Compound & Symmetry & Functional & Result \\
\hline
C49 HfSi2 & Cmcm & rev-vdW-DF2 & cell volume (Z = 4) 195.2 Å³ \\
Li7Si2B18 & Amm2 & r2SCAN & cell volume 505.4 Å³; number of formula units Z 2 \\
PtScLiSi & No. 216 & PBEsol & volume of the conventional unit cell (Z = 4) 231.0 Å³; volume per atom 14.44 Å³ \\
Hf4Zr4CN & C2/m & PBEsol & cell volume 365.4 Å³; number of formula units Z 2 \\
Y$_4$Sb$_3$Te & No. 47 & r2SCAN+rVV10 & unit-cell volume 235.1 Å³; number of formula units Z 1 \\
Zn$_2$CuCa$_2$P$_3$ & No. 194 & r2SCAN & unit-cell volume 299.5 Å³; number of formula units Z 2 \\
CuGaSeTe & P4/mmm & r2SCAN & volume of the unit cell (Z = 1) 81.83 Å³; volume per atom 20.46 Å³ \\
cubic perovskite PbCsBr$_3$ & - & PET-OMAD-S (machine-learned potential) & cell volume (Z = 1) 202.6 Å³; volume per atom 40.51 Å³ \\
CsSbF$_6$ & No. 63 & PBE & unit cell volume 1113 Å³; number of atoms in the cell 32 \\
GaSH & No. 187 & PBEsol & volume of the conventional unit cell (Z = 1) 35.49 Å³ \\
VMnCoAl & P42/mmc & PBE & unit cell volume (Z = 2) 94.72 Å³ \\
Ta2MoCN2 & P3m1 & PBEsol & unit cell volume 63.06 Å³; number of formula units Z 1 \\
AlMn & No. 123 & PET-OMat-S (machine-learned potential) & conventional cell volume (2 atoms) 26.59 Å³; volume per atom 13.29 Å³ \\
In$_2$Au$_3$ & No. 166 & LDA & unit cell volume (hexagonal axes, Z = 3) 313.7 Å³ \\
TaV7 & I4/mmm & PBEsol & conventional cell volume (Z = 2) 217.1 Å³ \\
Ru$_2$K$_3$Cl$_9$ & No. 146 & r2SCAN+U & unit cell volume (hexagonal axes, 42 atoms) 1065 Å³; volume per atom 25.35 Å³ \\